DFT results

Bi2AcO4Br (space group P4/mmm, tetragonal) / r²SCAN / field gradient Vzz (O) 8.58 ×10²¹ V/m² / field gradient's asymmetry (O) 0.84 / quadrupole coupling size (O) 5.31 MHz / highest NQR line (O) 1.44 MHz / field gradient Vzz (Br) -1.02 ×10²¹ V/m² / field gradient's asymmetry (Br) 0.00
Mg2Hg3SeTe4 (space group R3m) / MACE-MPA-0 (machine-learned potential) / bulk modulus 35 GPa
Rb2Te2 (space group P-62m, hexagonal) / r²SCAN+rVV10 and r²SCAN / strongest infrared line 94 cm-1 / strongest infrared line's intensity 66.8 km/mol / total infrared intensity 132 km/mol / highest polar longitudinal frequency 112 cm-1
Nb8BaO14(110) slab (space group Pbam, orthorhombic), Nb termination above 2 O, from the bulk band edges / HSE06 / surface electron affinity 4.0 eV
Ca3Lu4O9 (space group R3) / r²SCAN / calculated least direct gap 4.15 eV
SnHfO4 (space group Cmmm, orthorhombic), temperature: 300 K / r²SCAN / frequency below which heat is carried (50%) 87 cm-1 / frequency below which heat is carried (90%) 226 cm-1
SnRhSbO6 (space group P4_2nm, tetragonal), temperature: 600 K / r²SCAN / frequency below which heat is carried (50%) 98 cm-1 / frequency below which heat is carried (90%) 222 cm-1
non-crystalline Ge30Te20S50 (at.%) / r²SCAN+rVV10 (remark: a learned potential made the glass) / density 3.555 g/cm³ / Young's modulus 19.3 GPa / mean coordination 2.60 / mean bond length 2.336 Å / formation energy -0.204 eV/atom